Simulation summary

1. triclinic In₄Sn₃O₁₂(001) on a hexagonal CdS(101̄0) substrate: r2SCAN+rVV10 work of separation 0.641 J/m², shortest distance across 1.72 Å
2. CaMgAuGa (#12): r2SCAN meta-GGA interband ε2 (3 eV) 10, interband ε2 (5 eV) 4.1
3. tetragonal BiOCl(001) on a hexagonal WC(101̄0) substrate: r2SCAN+rVV10 (remark: an idealized interface; this method failed its lab check) inverse interface capacitance with frozen ions 6.7 m²/F, added equivalent oxide thickness with frozen ions 2.3 Å
4. alpha-platinum(IV) oxide (#186), Li at an interstitial site: r2SCAN+rVV10 with HSE06 band edges (remark: further charges may be stable) emission width at 300 K (hole capture at charge 0) 0.50 eV
5. cubic perovskite caesium calcium fluoride: r2SCAN meta-GGA formation energy -3.74 eV per atom
6. silicon dioxide (SiO₂) (#229): r2SCAN meta-GGA electronic permittivity by r2SCAN 1.81; vs expt.: SiO2 (amorphous): electronic permittivity = 2.25
7. Ca₃NiMnO₆ (#167), T = 600 K: r2SCAN+U median free path (heat carriers) 8.4 nm, median speed (heat carriers) 3.9 km/s, median lifetime (heat carriers) 2.0 ps
8. AgBiSF₂ (#63): r2SCAN meta-GGA nearest neighbours (Ag–S) 2.34 Å, nearest neighbours (Bi–F) 2.35 Å
9. Ag6Te2Se (C2/m): r2SCAN + SOC (remark: The undoped crystal's own electrons and holes change the coefficient by 10 μV/K or more up to 10¹⁹ per cm³ at 300 K, up to 10²⁰ at 600 K and up to 10²⁰ at 900 K, and the second set's often at heavier doping and lower temperature too. Those values, of which some even have their sign reversed, hang on the gap, and on giving electrons and holes the same relaxation time. r2SCAN usually makes a gap too narrow. HSE06 gives these bands a gap of 0.07 eV) undoped Seebeck coefficient (third, 300 K) -42 μV/K, undoped Seebeck coefficient (third, 600 K) -33 μV/K, undoped Seebeck coefficient (third, 900 K) -57 μV/K
10. RuBe3 (Pmma), (111) surface: r2SCAN meta-GGA (remark: may be polar) surface energy 2.87 J/m²
11. titanium monosilicide (TiSi) (#198): r2SCAN meta-GGA density 4.136 g/cm³, mean distance to the nearest neighbour 2.577 Å, lattice constant a 4.959 Å, mean distance from the Ti site to its 13 nearest neighbours 2.838 Å; vs expt.: TiSi (orthorhombic, Pnma): density = 4.34 g/cm³ (printed as specific gravity)
12. AgGe₃Te₄ (#6), (101̄) slab, sites: 1: the study of adsorption in the RPA (on RPBE's orbitals and r2SCAN+rVV10's structures) adsorption energy of CO in the RPA 0.10 eV